Q: What does r²SCAN+rVV10 give for Fr2CuO2 [I4/mmm]?
A: The electric field gradient (EFG) V_zz at francium nuclei is 15.9 ×10²¹ V/m², the quadrupole asymmetry parameter for francium is 0.00, the electric field gradient (EFG) V_zz at copper nuclei is -10.8 ×10²¹ V/m², the quadrupole asymmetry parameter for copper is 0.00, the magnitude of C_Q(Cu) is 57.3 MHz and the highest zero-field quadrupole resonance frequency of the Cu nuclei is 28.7 MHz.

Task: estimate the r2SCAN meta-GGA result for Sr4N2Se [Cmcm].
Answer: electric field gradient (EFG) V_zz at nitrogen nuclei -1.07 ×10²¹ V/m², quadrupole asymmetry parameter for nitrogen 0.28, magnitude of C_Q(N) 0.531 MHz, highest zero-field quadrupole resonance frequency of the N nuclei 0.435 MHz, electric field gradient (EFG) V_zz at selenium nuclei -6.79 ×10²¹ V/m² and quadrupole asymmetry parameter for selenium 0.32